Calculated properties

Formula & Symmetry & Theory & Result \\
\hline
rhombohedral MgPdF6 & R-3, no. 148 & r2SCAN & cell volume (hexagonal axes) 287.8 Å³; number of formula units Z 3 \\
trigonal Ta4NbMoC3 & P3m1, no. 156 & r2SCAN+SOC & unit cell volume 122.5 Å³; number of atoms in the cell 9; volume per atom 13.62 Å³ \\
rhombohedral Hf5N4 & R-3m, no. 166 & r2SCAN & cell volume V (hexagonal axes, 27 atoms) 347.2 Å³ \\
monoclinic Ca8NiAu2 & C2/m, no. 12 & r2SCAN & volume of the conventional unit cell 738.3 Å³; number of atoms in the cell 22; volume per atom 33.56 Å³ \\
Al3PAs2 & Imm2 & LDA & unit cell volume (Z = 2) 260.1 Å³ \\
cubic BaSrMgTeO6 & F-43m, no. 216 & SevenNet-0 (machine-learned potential) & unit cell volume 538.5 Å³; number of atoms in the cell 40 \\
tetragonal Sc6AlN7 & I4/mmm, no. 139 & r2SCAN & volume of the unit cell 310.4 Å³; number of atoms in the cell 28 \\
trigonal HgCd3STe3 & P3m1, no. 156 & PBEsol & unit-cell volume 254.1 Å³; number of formula units Z 1; volume per atom 31.77 Å³ \\